Formula, Symmetry, Theory, Remark, Result
Ga₂Te₅, Cmc2₁, r2SCAN + SOC, "The undoped crystal's own electrons and holes change the coefficient by 10 μV/K or more up to 10¹⁹ per cm³ at 900 K, and the second set's often at heavier doping and lower temperature too. Those values hang on the gap, and on giving electrons and holes the same relaxation time. r2SCAN usually makes a gap too narrow", "thermopower S (undoped, a direction, 600 K) -315 uV/K; thermopower S (undoped, a direction, 900 K) -222 uV/K; undoped b-axis Seebeck coefficient at 600 K 229 uV/K; undoped b-axis Seebeck coefficient at 900 K 156 uV/K; Seebeck coefficient Sc of the undoped material at 900 K 145 uV/K"
F₆SiSn, R3̄m, HSE06+D3, -, computed lowest direct bandgap 6.72 eV; volumetric mass density 4.58 g/cm³; E_compound − E_competing phases 23 meV/atom